1. Sn5Ge5Si2 (space group No. 156), Al_Ge center (site 1 of 5), site fraction 1/15: r2SCAN+D3(BJ)-ATM (remark: doubtful) total magnetization of the cell 0.342 Bohr magnetons, max. atomic spin moment ms 0.013 Bohr magnetons
2. InGa3Al2As6 (space group P1), neutral As interstitial, 24-atom cell: rSCAN (remark: doubtful) total magnetization of the cell 0.107 Bohr magnetons, max. atomic spin moment ms 0.017 Bohr magnetons
3. InGa2N3 (space group Pmn21), Pb substituting for In, 1 in 4: mBJ (remark: doubtful) total magnetization of the cell 0.125 Bohr magnetons, max. atomic spin moment ms 0.029 Bohr magnetons
4. NiInO3 (space group No. 161), Co_Ni center, site fraction 1/8: PBEsol (remark: doubtful: the moment doesn't fit the electron count, so bands are partly filled on this k-mesh) total magnetization of the cell 6.731 Bohr magnetons, max. atomic spin moment ms 0.813 Bohr magnetons
5. ZnLiCl3 (space group No. 12), neutral Cl_i center, cell size N_atoms = 30: LDA (remark: doubtful) total magnetization of the cell 1 Bohr magnetons, max. atomic spin moment ms 0.405 Bohr magnetons
6. Ruddlesden–Popper Sr3Ti2O7 (space group I4/mmm), Hf substituting for Sr (9-fold site), 16.7% Hf: WC total magnetization of the cell 0.002 Bohr magnetons, max. atomic spin moment ms 0.001 Bohr magnetons
7. ordered GaP0.125As0.5Sb0.375 (space group No. 8), neutral Sb_Ga center (site 5 of 8), cell size N_atoms = 32: r2SCAN+D3(BJ)-ATM total magnetization of the cell 0.048 Bohr magnetons, max. atomic spin moment ms 0.009 Bohr magnetons
8. RaB2SnO6 (space group R-3), neutral Sn vacancy, 40-atom cell: HLE16 total magnetization of the cell 4.001 Bohr magnetons, max. atomic spin moment ms 0.485 Bohr magnetons
9. scheelite-type MoCaO4, Lu_Mo center, 12.5% Lu substitution: PBEsol total magnetization of the cell 3 Bohr magnetons, max. atomic spin moment ms 0.515 Bohr magnetons
10. Mg3Cd2ZnTe6 (space group P-4m2), Sb substituting for Te (site 2 of 3), 1 in 24: r2SCAN (remark: doubtful) total magnetization of the cell 1 Bohr magnetons, max. atomic spin moment ms 0.319 Bohr magnetons
11. ordered SnS1.5Se0.5, Sb_Se center in a sheet, site fraction 1/6: PBEsol total magnetization of the cell 1 Bohr magnetons, max. atomic spin moment ms 0.266 Bohr magnetons
12. Cu2Ni3Ru2 (space group No. 160), Ag_Cu center (next to 6 Cu and 6 Ni), 25% Ag substitution: PBEsol (remark: doubtful) total magnetization of the cell 1.988 Bohr magnetons